At the r2SCAN meta-GGA level, O4PdRu [P21/c, #14] shows a hole effective mass m_h* at 12° to the [101] axis of 2.1 m_0, a m_h* along b of 3.7 m_0 and a hole effective mass m_h* at 12° to the [10−1] axis of 5.7 m_0.

According to r2SCAN meta-GGA, CoFrK2O2 [I4/mmm, #139] has an in-plane (ab) hole effective mass of 5.9 m_0.

At the r2SCAN meta-GGA level, NbO6TiY [P21/c, #14] shows a m_h at 8° to the (001) plane normal of 1.4 m_0, a m_h* along b of 2.5 m_0 and a hole effective mass at 8° from the a axis of 6.7 m_0.

According to r²SCAN+rVV10, C15H8O7S [P-1] has a hole effective mass m_h* at 11° to the [1−10] axis of 6.0 m_0 and a valence-band hole effective mass at an angle of 15° to c of 33 m_0.

According to r2SCAN meta-GGA, cesium metaphosphate (CsPO3) [P21/c, #14] has a m_h* along b of 12 m_0 and a hole effective mass m_h* at 22° to the [101] axis of 22 m_0.

At the r²SCAN+rVV10 level, Cl8In2KTa [P-1, #2] shows a hole effective mass m_h* at 5° to the [1−11] axis of 0.76 m_0, a hole effective mass m_h* at 19° to the [1−1−1] axis of 1.2 m_0 and a hole effective mass m_h* at 21° to the [11−1] axis of 1.7 m_0.

At the r2SCAN meta-GGA level, CaCuScSe3 [P21/m, #11] shows a m_h* along b of 0.34 m_0, a hole effective mass m_h* at 19° to the [101] axis of 3.2 m_0 and a hole effective mass m_h* at 13° to the [10−1] axis of 14 m_0.

According to r2SCAN meta-GGA, Ba2CuF14Sn2 [C2/c, #15] has a m_h* along b of 34 m_0.

At the r²SCAN+rVV10 level, C15H15N3O3S [P-1, #2] shows a hole effective mass m_h* at 11° from [010] of 4.7 m_0 and a m_h at 13° to the (001) plane normal of 20 m_0.

According to r2SCAN meta-GGA, ordered BeTe0.5Se0.5 [P-4m2, #115] has an in-plane (ab) hole effective mass of 0.36 m_0 and a hole effective mass along the c axis of 0.52 m_0.

According to r²SCAN+U, Ca2O6VW [I4/m, #87] has an in-plane (ab) hole effective mass of 2.1 m_0 and a hole effective mass along the c axis of 46 m_0.

According to r2SCAN meta-GGA, Bi2CuO12Se4 [P21/c, #14] has a hole effective mass at 4° from the a axis of 10 m_0 and a m_h at 4° to the (001) plane normal of 30 m_0.

At the r²SCAN+U+rVV10 level, Cl8Co2NaRb3 [P-3m1, #164] shows an in-plane (ab) hole effective mass of 19 m_0 and a hole effective mass along the c axis of 50 m_0.

At the r²SCAN+rVV10 level, F4H7N [R3c, #161] shows an in-plane (ab) hole effective mass of 44 m_0 and a hole effective mass along the c axis of 5.3 m_0.

According to r²SCAN+rVV10, CrSe4U [P2/m, #10] has a hole effective mass along [10−1] of 1.8 m_0, a m_h* along b of 3.1 m_0 and a hole effective mass along [101] of 16 m_0.

According to r²SCAN+rVV10, Ho3Na4Se8Tm [R-3m, #166] has an in-plane (ab) hole effective mass of 0.52 m_0 and a hole effective mass along the c axis of 3.0 m_0.